1. MgHfIr2 in Fm-3m: hybrid DFT (HSE06) lowest ω_opt(Γ) (< 0 if imaginary) 163.9 cm⁻¹